At the r²SCAN level, C14 Zn2Ti (P6_3/mmc) shows a saturation magnetic polarisation Js of 0.36 T and a spin polarization ratio at the Fermi level of -5 %.